DFT results

Within HSE06 hybrid DFT, the Mg self-interstitial in Mg2 Na14 Te9 (P3̄) (remark: further charges may be stable) is found to have a (0/2+) transition level above the valence band of 2.23 eV and a (0/2+) transition level below the conduction band of 0.80 eV. Li2BaSrGa2N4 (P21/c) was studied in r2SCAN+U ΔSCF, scaled to measurement, where its estimated E_abs (Ce³⁺, lowest 4f→5d) equals 2.28 eV. Within r2SCAN meta-GGA, Ca1 Ga2 Pd4 Zn1 (R3̄m) is found to have a real part of the dielectric constant at a wavelength of 633 nm of -7.5 and an imaginary permittivity ε″ at 633 nm of 11. N-type conduction in C₆H₁₂Cl₂GeSe₂ (Cmc2₁) was studied in HSE06 with spin–orbit coupling, where its Seebeck coefficient (1e+18 cm⁻³ doping, 600 K) equals -694 uV/K, its Seebeck coefficient (1e+19 cm⁻³ doping, 600 K) equals -496 uV/K, its Seebeck coefficient (1e+20 cm⁻³ doping, 600 K) equals -300 uV/K and its Seebeck coefficient (1e+21 cm⁻³ doping, 600 K) equals -118 uV/K. Within r2SCAN with HSE06 band edges, a N-for-O substitution in monoclinic gallium(III) oxide (site 4i at 0.5 0 0.76, in the growth that favours it most) is found to have an E_form at the VBM (q = +1) of 0.61 eV, an E_form at the VBM (q = 0) of 1.99 eV and an E_form at the VBM (q = -1) of 5.01 eV. Within r2SCAN meta-GGA, Fe2 Sc2 Zr3 (C2/m) is found to have a dNN(Zr–Fe) of 2.63 Å and a dNN(Sc–Fe) of 2.69 Å. Ir4 Rh1 V5 (P4/mmm) was studied in r2SCAN meta-GGA, where its resistivity–mean free path product along the worst axis equals 10.9 ×10⁻¹⁶ Ω m² and its current spin polarisation P equals 7 %. Within r2SCAN meta-GGA, Al4 Ni5 Sc1 (P4/mmm) is found to have a plasma energy ħω_p of 5.72 eV, an rms electron group velocity at EF of 5.37 ×10⁵ m/s, a product of resistivity and mean free path of 8.72 ×10⁻¹⁶ Ω m², a plasma frequency along the direction where it is lowest of 4.48 eV, a max. plasma freq. of 6.25 eV and a ρλ along the most favorable axis of 7.60 ×10⁻¹⁶ Ω m². Within r2SCAN meta-GGA, B12 Cl12 Cs3 I1 (R3̄m) is found to have a heat of formation of -1.14 eV per atom. Holes in YSiF7 (P21) was studied in HSE06 with spin–orbit coupling (remark: The holes are so heavy that they may hop rather than move in bands, which the calculation assumes), where its Seebeck coefficient (1e+18 cm⁻³ doping, 300 K) equals 828 uV/K, its Seebeck coefficient (1e+19 cm⁻³ doping, 300 K) equals 630 uV/K, its Seebeck coefficient (1e+20 cm⁻³ doping, 300 K) equals 432 uV/K and its Seebeck coefficient (1e+21 cm⁻³ doping, 300 K) equals 233 uV/K. Ga1 Ir2 La1 Sn1 (P4/nmm) was studied in r2SCAN meta-GGA, where its lightness (L*) equals 77, its redness (a*) equals -1, its yellowness (b*) equals 1 and its chroma C* equals 1. Within r2SCAN+rVV10 and r2SCAN, Ge1 P2 S6 (R3) is found to have a Fröhlich α (electrons) of 0.721, an electron polaron binding energy of 22 meV, a polaron effective mass m*p (electron) of 0.44 m_e, an αh of 1.59, an Eb (hole polaron) of 49 meV and a mean longitudinal optical phonon energy of 31 meV.